Cu2MgS4Ti (space group I-42m), Ti on the Mg site by r2SCAN with HSE06 band edges => ε(+2/+1) − Ev 0.74 eV, Ec − ε(+2/+1) 1.21 eV, ε(+1/0) − Ev 1.53 eV, Ec − ε(+1/0) 0.42 eV, ε(0/-1) − Ev 1.88 eV, Ec − ε(0/-1) 0.07 eV
(0001) AlLiP2S6 surface (space group P-31c) by r2SCAN+rVV10 => E_surf 0.13 J/m2
CsFr3H4Pt2 (space group Amm2) by r2SCAN => electron band mass 0.41 m_e
C9H9N5O3 (space group Cc) by r2SCAN+rVV10 => average C Bader charge 0.36 e, average H Bader charge 0.22 e, average O Bader charge -0.74 e, average N Bader charge -0.59 e
Hg3CdS2Se2 (space group Cmm2) by TASK => directionally averaged hole effective mass (harmonic mean) 0.139 m_e
MgHf3N4 (space group Pm-3m) by HISS => density of electronic states g(E) within roughly 0.2 eV on either side of the Fermi level 0.121 states/eV per atom
ReB2-type B2Ru, -1% [0001] uniaxial strain by r2SCAN => min. optical phonon freq. at Γ (imag. as negative) 180.3 cm-1
AlCr3Se8Zn2 (space group R-3m) by r2SCAN shifted to the HSE06 gap => static refractive index n(0) 2.91, ε∞ 8.44, optical constant n at 589 nm 3.42, birefringence in the long-wavelength limit 0.021, birefringence at 589 nm 0.017, lowest photon energy with direct absorption coefficient α_dir ≥ 1 μm⁻¹ 2.26 eV
GeSnTe2Zr2 (space group P-4m2) by r2SCAN => Drude plasma frequency 1.86 eV, square root of the mean-square Fermi velocity 4.68 ×10⁵ m/s, resistivity–mean free path product (ρλ) 72.5 ×10⁻¹⁶ Ω m², smallest intraband plasma frequency 0.85 eV, highest plasma frequency ωp in any direction 2.20 eV, product of bulk resistivity and mean free path (ρ0λ) along the optimal axis 53.7 ×10⁻¹⁶ Ω m²
C6N4 (space group P-43m) by OFR2 (remark: doubtful: it includes the strain energy of another functional's geometry) => ΔE (vs. P21/c phase) -351.0 meV/atom
AgGaS4Si (space group I-4), at 600 kelvin by r2SCAN => 50% thermal conductivity accumulation frequency at 100 nm grain size 40 cm-1, 90% thermal conductivity accumulation frequency at 100 nm grain size 112 cm-1
CsS2Tb (space group R-3m) by r2SCAN+rVV10 => size of the S NMR quadrupolar coupling CQ 0.332 MHz, highest NQR transition frequency for S 0.166 MHz
CLa3S2 (space group Fddd) by r2SCAN => shear modulus μ 50 GPa, Young's modulus 125 GPa
Br6InTiV (space group C2) by r2SCAN+U+rVV10 shifted to the HSE06 gap => theoretical E_onset − Eg 0.15 eV, lowest photon energy with direct absorption coefficient α_dir ≥ 10 μm⁻¹ 2.19 eV, direct absorption coefficient at 589 nm 5.6 per μm, photovoltaic efficiency limit of a 0.5 μm film from direct optical transitions 20.2 %
Ge3Rh4Y2 (space group Cmce) by r2SCAN => L* value 77, CIELAB a* -2, b* 2, chroma (C*ab) 2
non-crystalline B2O3-Na2O (molar ratio 65:35) by r2SCAN+rVV10 (remark: a learned potential made the glass) => longitudinal sound velocity 4.67 km s⁻¹, transverse acoustic velocity 2.44 km s⁻¹